Computed values

P7Ta12 [No. 174] / r2SCAN / elastic stiffness constant C11: 355 GPa / elastic stiffness constant C12: 167 GPa / elastic stiffness constant C13: 165 GPa / elastic stiffness constant C33: 390 GPa / elastic stiffness constant C44: 149 GPa
Ca4S5Y [No. 139] / r2SCAN / interband ε_2 at 0.5 eV: 0.02 / interband ε_2 at 0.75 eV: 9.0 / interband ε_2 at 1 eV: 5.5 / interband ε_2 at 1.25 eV: 1.8 / interband ε_2 at 1.5 eV: 1.0 / interband ε_2 at 2 eV: 0.35
Ba3InN [No. 12] / r2SCAN / phonon mean free path at 50% cumulative lattice thermal conductivity at room temperature (BTE, r2SCAN): 11.6 nm / fractional four-phonon contribution to the inverse lifetime of heat-carrying phonons at room temperature from Boltzmann transport theory at the r2SCAN level: 11.2 %
Ca3SnF2 [Cmcm], holes / HSE06 with spin–orbit coupling / highest power factor normalised by the relaxation time at room temperature: 8.7 ×10¹⁰ W/(m K² s) / highest power factor normalised by the relaxation time at 600 K: 15 ×10¹⁰ W/(m K² s) / highest power factor normalised by the relaxation time at 900 K: 23 ×10¹⁰ W/(m K² s)
Ag3Ga3Se8Si [No. 81], electron carriers / HSE06 with spin–orbit coupling / Seebeck coefficient S at room temperature and doping concentration 1e+18 cm⁻³: -268 μV/K / Seebeck coefficient S at room temperature and doping concentration 1e+19 cm⁻³: -103 μV/K / Seebeck coefficient S at room temperature and doping concentration 1e+20 cm⁻³: -27 μV/K
GaNbS2 [No. 187] / r2SCAN / Ga-site V_zz: 0.88 ×10²¹ V/m² / asymmetry parameter of the electric field gradient at Ga: 0.00 / Ga quadrupolar coupling constant C_Q (absolute value): 3.65 MHz / highest-frequency Ga NQR line: 1.82 MHz / Nb-site V_zz: -3.21 ×10²¹ V/m² / asymmetry parameter of the electric field gradient at Nb: 0.00
AgGa2MgZn [No. 63] / r2SCAN / mean Mg Bader volume: 6.9 Å³ / mean Ag Bader volume: 22.9 Å³ / mean Zn Bader volume: 19.1 Å³ / mean Ga Bader volume: 19.2 Å³
a-La0.6B0.4O1.5/monolayer WS2 interface / dielectric-dependent PBE0 (remark: a learned potential made the glass; this method failed its lab check) / calculated band gap of the dielectric: 6.406 eV